Q: What does MGGAC give for BeHg2S5Zn2 (R3m)?
A: The theoretical lowest direct band-gap energy E_dir is 1.691 eV.

Task: estimate the B1WC result for Cl6HfRu (P-31m).
Answer: theoretical lowest direct band-gap energy E_dir 3.153 eV